Calculated properties

At the DFT (r2SCAN) level, Mg2Ag7 (Cmcm) shows a ρλ along the worst axis of 11.6 ×10⁻¹⁶ Ω m².
At the DFT (r2SCAN) level, Mg2RhAl (P4mm) shows a ρλ along the worst axis of 17.4 ×10⁻¹⁶ Ω m².
According to DFT (r2SCAN), HfRh6Ge4 (P-6m2) has a ρλ along the worst axis of 25.8 ×10⁻¹⁶ Ω m².
According to DFT (r2SCAN), LaCu2P2 (P-3m1) has a ρλ along the worst axis of 13.9 ×10⁻¹⁶ Ω m².
According to DFT (r2SCAN), FeCoAlB2 (Amm2) has a ρλ along the worst axis of 35.0 ×10⁻¹⁶ Ω m² and a transport spin polarisation of 64 %.
At the DFT (r2SCAN) level, Mn2Ga5 (P4/mbm) shows a ρλ along the worst axis of 24.2 ×10⁻¹⁶ Ω m² and a transport spin polarisation of 40 %.
According to r2SCAN+rVV10, NiCo5Te12 (C2/m) has a ρλ along the worst axis of 89.3 ×10⁻¹⁶ Ω m².
At the DFT (r2SCAN) level, LaPtAl2Ge (I4mm) shows a ρλ along the worst axis of 24.2 ×10⁻¹⁶ Ω m².
According to DFT (r2SCAN), ordered In0.125Ga0.75Al0.125 (P4/mmm) has a ρλ along the worst axis of 7.48 ×10⁻¹⁶ Ω m².
According to r2SCAN+U+rVV10, Rb2AgCuBr4Cl2 (I4/mmm) has a ρλ along the worst axis of 151 ×10⁻¹⁶ Ω m².
At the DFT (r2SCAN) level, TaPdAl (I4mm) shows a ρλ along the worst axis of 25.1 ×10⁻¹⁶ Ω m².
According to DFT (r2SCAN), MnNiGe (P-62m) has a ρλ along the worst axis of 17.5 ×10⁻¹⁶ Ω m² and a transport spin polarisation of 26 %.
According to DFT (r2SCAN), LaIr2P (Cmcm) has a ρλ along the worst axis of 41.6 ×10⁻¹⁶ Ω m².
According to DFT (r2SCAN), MgAuGa2 (Cmcm) has a ρλ along the worst axis of 18.9 ×10⁻¹⁶ Ω m².